{"compound": "C20H10N2", "space_group": "#2", "method": "TASK", "calculated bandgap energy [eV]": 1.17}
{"compound": "Sc2O2(SeO3)", "space_group": "#14", "system": "p-type carriers", "method": "r²SCAN with spin–orbit coupling", "remark": "The holes are so heavy that they may hop rather than move in bands, which the calculation assumes", "Seebeck coefficient α for a doping density of 1e+18/cm³ at 900 K [μV K⁻¹]": 836, "Seebeck coefficient α for a doping density of 1e+19/cm³ at 900 K [μV K⁻¹]": 638, "Seebeck coefficient α for a doping density of 1e+20/cm³ at 900 K [μV K⁻¹]": 440, "Seebeck coefficient α for a doping density of 1e+21/cm³ at 900 K [μV K⁻¹]": 245}
{"compound": "CsRb2ZrCl8", "space_group": "#10", "method": "r²SCAN+rVV10 shifted to the HSE06 gap", "absorption threshold for vertical transitions at α = 10 μm⁻¹ [eV]": 1.82, "theoretical maximum power conversion efficiency of a 0.5 μm thick solar cell from direct absorption [%]": 25.0}
{"compound": "quadruple perovskite PrCu3Ru4O12", "method": "r²SCAN+U", "average Bader volume of Pr [Å^3]": 15.0, "average Bader volume of Cu [Å^3]": 9.9, "average Bader volume of Ru [Å^3]": 10.6, "average Bader volume of O [Å^3]": 10.3}
{"compound": "CaMoN3", "space_group": "#12", "method": "DFT (r2SCAN)", "RMS atomic displacement (Ca, a axis, 298 K) [angstrom]": 0.091, "RMS atomic displacement (Ca, b axis, 298 K) [angstrom]": 0.080, "rms displacement of Ca along c at 298 K [angstrom]": 0.080, "RMS atomic displacement (Mo, a axis, 298 K) [angstrom]": 0.064, "RMS atomic displacement (Mo, b axis, 298 K) [angstrom]": 0.072, "rms displacement of Mo along c at 298 K [angstrom]": 0.061}
{"compound": "Pd6Cu5In", "space_group": "#65", "method": "DFT (r2SCAN)", "per-atom electron population of the occupied In(5p) states": 2.1, "centre of gravity of the occupied In 5p states with respect to the Fermi energy [eV]": -3.97}
{"compound": "Ba3Ag4Au2", "space_group": "C2/m", "method": "DFT (r2SCAN)", "plasma frequency [eV]": 3.72, "vF,rms [×10⁵ m/s]": 7.00, "ρ0λ product [×10⁻¹⁶ Ω m²]": 25.7, "smallest principal plasma frequency [eV]": 2.96, "largest principal plasma frequency [eV]": 4.08, "ρ0λ along the best axis [×10⁻¹⁶ Ω m²]": 21.8}
{"compound": "Be2SnGeAs4", "space_group": "#82", "method": "DFT (r2SCAN)", "energy above the ground-state hull [meV/atom]": 11, "E_coh [eV/atom]": 3.51, "volumetric mass density [g/cc]": 5.03, "ΔHf (incl. SOC) [eV/atom]": -0.237}
{"compound": "Cd31PoSe24S8", "space_group": "#8", "method": "HSEsol", "heat of formation [eV/atom]": -0.69}
{"compound": "NaCuAsO4", "space_group": "P21/c", "method": "r²SCAN+U", "heat of formation [eV/atom]": -1.50}
{"compound": "half-Heusler TiNiSn", "method": "DFT (r2SCAN)", "LTC in the direction of easiest heat flow at 300 K from the phonon Boltzmann equation at the r2SCAN level [W/mK]": 17.69}
{"compound": "(100)-oriented MgZn2S3 surface", "space_group": "#119", "system": "d_slab = 5.8 Å", "method": "MACE-MPA-0 (machine-learned potential)", "surface formation energy [J m-2]": 0.51}
{"compound": "hexagonal Al4SiC4", "system": "+3% uniaxial deformation along [1-100], cell otherwise fixed", "method": "DFT (PBEsol)", "energy difference ΔE with respect to the unstrained lattice [meV/atom]": 10.79, "uniaxial tensile stress (negative in compression) [GPa]": 9.977}
{"compound": "C7H11ClCuN2O", "space_group": "#2", "method": "r²SCAN+rVV10", "calculated bandgap energy [eV]": 1.77}
{"compound": "V4AlSiC2", "space_group": "#187", "method": "DFT (r2SCAN)", "maximum ρλ over the transport axes [×10⁻¹⁶ Ω m²]": 61.5}
{"compound": "tetragonal GeO2", "system": "nitrogen-for-oxygen substitution", "method": "PBE0", "remark": "the host may rearrange around N_O(+4)", "metastable (+4/+3) level relative to the valence band maximum [eV]": 0.85}
{"compound": "FrYS4", "space_group": "#125", "method": "r²SCAN+rVV10", "shortest S–S distance [angstrom]": 2.10, "shortest Y–S distance [angstrom]": 2.85, "shortest Fr–S distance [angstrom]": 3.63}
{"compound": "Y2NbRu5B2", "space_group": "#127", "method": "DFT (r2SCAN)", "imaginary part of the interband dielectric function at 3 eV": 23, "imaginary part of the interband dielectric function at 5 eV": 11}
{"compound": "CaGe2O5", "space_group": "P-1", "system": "Ca vacancy, in the growth that favours it most", "method": "r²SCAN with HSE06 band edges", "formation energy E_f of the defect with charge +2 for a Fermi level at the top of the valence band [eV]": 3.73, "formation energy E_f of the defect with charge +1 for a Fermi level at the top of the valence band [eV]": 4.04, "formation energy E_f of the defect with charge -1 for a Fermi level at the top of the valence band [eV]": 5.26, "formation energy E_f of the defect with charge -2 for a Fermi level at the top of the valence band [eV]": 6.90}
{"compound": "Ni6AlSb", "space_group": "P4/mmm", "method": "hybrid DFT (HSE06)", "magnitude of the largest Ni magnetic moment within atomic spheres [μB]": 0.84}
{"compound": "Mg2Al2Se4S", "space_group": "#164", "method": "r²SCAN+rVV10", "rms displacement of S along c at 298 K [angstrom]": 0.098, "rms displacement of S perpendicular to c at 298 K [angstrom]": 0.098}
{"compound": "MgPdAl", "space_group": "#57", "method": "DFT (r2SCAN)", "real part of the dielectric constant at a wavelength of 633 nm": -10, "imaginary part of the dielectric constant at a wavelength of 633 nm": 16}
{"compound": "La2Zn2PSbO2", "space_group": "P4mm", "method": "DFT (PBEsol)", "lowest optical phonon frequency at Γ (imaginary shown as negative) [cm^-1]": 63.12}
{"compound": "ferroelectric LiTaO3", "space_group": "R3c", "system": "In substituting for Ta, 1 in 8", "method": "DFT (PBEsol)", "total spin moment ms of the cell [μB]": 2, "largest local spin magnetic moment μ_spin [μB]": 0.329}
{"compound": "Ca2TeO", "space_group": "#123", "method": "MS1", "remark": "doubtful: the cell and its end members may not have kept one structure", "mixing energy relative to CaO and CaTe in the Fm-3m structure [meV/atom]": 702.7}
{"compound": "CaGe3", "space_group": "#139", "method": "DFT (r2SCAN)", "real part of the dielectric constant at a wavelength of 633 nm": -13, "imaginary part of the dielectric constant at a wavelength of 633 nm": 19}
{"compound": "LuCoC", "space_group": "#131", "method": "DFT (r2SCAN)", "fractional change in magnetic moment per fractional change in volume": 1.28, "B [GPa]": 141}
{"compound": "Mg4VO5", "space_group": "I4/m", "method": "r²SCAN+U", "electron effective mass m* [m_e]": 0.38}
{"compound": "Ti2Ge", "space_group": "#62", "method": "DFT (r2SCAN)", "Ti 3d projected DOS at the Fermi level (states/eV per Ti atom)": 0.66, "Ge 4s projected DOS at the Fermi level (states/eV per Ge atom)": 0.005, "Ge 4p projected DOS at the Fermi level (states/eV per Ge atom)": 0.072}
{"compound": "Ag2ScAlSe4", "space_group": "#31", "system": "300 K", "method": "r²SCAN+rVV10", "cubic anharmonic force as a percentage of the harmonic force at classical thermal displacements": 23, "4ph percentage of the scattering rate of heat-carrying modes": 31, "off-diagonal contribution to lattice thermal conductivity in percent": 38}
{"compound": "Ca2Pd4P3", "space_group": "#119", "method": "DFT (r2SCAN)", "mean Bader effective charge QB of Ca [e]": 1.45, "mean Bader effective charge QB of Pd [e]": -0.33, "mean Bader effective charge QB of P [e]": -0.52}
{"compound": "Cu2ZnSiSe2S2", "space_group": "#5", "system": "element: Zn", "method": "r²SCAN, harmonic", "1D u_rms(Zn) at 298 K (r2SCAN) [angstrom]": 0.110}